* TiTaN in P4/nmm: r2SCAN, harmonic ratio of the lowest phonon gap's upper edge to its lower (1 if there is no gap) by r2SCAN 1.37, zero-point energy by r2SCAN 60.7 meV per atom, vibrational entropy at 298 K by r2SCAN 66.3 J/(mol K)